InSbS4 [P2/m] by r²SCAN+SOC (remark: The undoped crystal's own electrons and holes change the coefficient by 10 μV/K or more up to 10¹⁸ per cm³ at 600 K and up to 10¹⁹ at 900 K, and the second set's often at heavier doping and lower temperature too. Those values, of which some even have their sign reversed, hang on the gap, and on giving electrons and holes the same relaxation time. r2SCAN usually makes a gap too narrow. HSE06 gives these bands a gap of 1.13 eV) → relaxation-time-normalized electrical conductivity of the undoped crystal at 300 K 3.1e-05 ×10¹⁸ per Ω m s, relaxation-time-normalized electrical conductivity of the undoped crystal at 600 K 0.025 ×10¹⁸ per Ω m s, relaxation-time-normalized electrical conductivity of the undoped crystal at 900 K 0.30 ×10¹⁸ per Ω m s
CaAuScSe3 [P21/m] by r²SCAN+SOC (remark: The undoped crystal's own electrons and holes change the coefficient by 10 μV/K or more up to 10¹⁹ per cm³ at 300 K, up to 10²⁰ at 600 K and up to 10²⁰ at 900 K, and the second set's often at heavier doping and lower temperature too. Those values hang on the gap, and on giving electrons and holes the same relaxation time. r2SCAN usually makes a gap too narrow. HSE06 gives these bands a gap of 0.18 eV) → relaxation-time-normalized electrical conductivity of the undoped crystal at 300 K 2.0 ×10¹⁸ per Ω m s, relaxation-time-normalized electrical conductivity of the undoped crystal at 600 K 5.2 ×10¹⁸ per Ω m s, relaxation-time-normalized electrical conductivity of the undoped crystal at 900 K 8.1 ×10¹⁸ per Ω m s
CaCd2Sb2 [P-3m1] by r²SCAN+SOC (remark: The undoped crystal's own electrons and holes change the coefficient by 10 μV/K or more up to 10¹⁸ per cm³ at 600 K and up to 10¹⁹ at 900 K, and the second set's often at heavier doping and lower temperature too. Those values, of which some even have their sign reversed, hang on the gap, and on giving electrons and holes the same relaxation time. r2SCAN usually makes a gap too narrow. HSE06 gives these bands a gap of 0.56 eV) → relaxation-time-normalized electrical conductivity of the undoped crystal parallel to the a axis at 300 K 0.0016 ×10¹⁸ per Ω m s, relaxation-time-normalized electrical conductivity of the undoped crystal parallel to the a axis at 600 K 0.15 ×10¹⁸ per Ω m s, relaxation-time-normalized electrical conductivity of the undoped crystal parallel to the a axis at 900 K 0.99 ×10¹⁸ per Ω m s, σc/τ (undoped, 300 K) 0.00032 ×10¹⁸ per Ω m s, σc/τ (undoped, 600 K) 0.050 ×10¹⁸ per Ω m s, σc/τ (undoped, 900 K) 0.41 ×10¹⁸ per Ω m s
Na2ZnGe [Cmcm] by HSE06+SOC → relaxation-time-normalized electrical conductivity of the undoped crystal at 300 K 3.9 ×10¹⁸ per Ω m s, relaxation-time-normalized electrical conductivity of the undoped crystal at 600 K 6.4 ×10¹⁸ per Ω m s, relaxation-time-normalized electrical conductivity of the undoped crystal at 900 K 9.8 ×10¹⁸ per Ω m s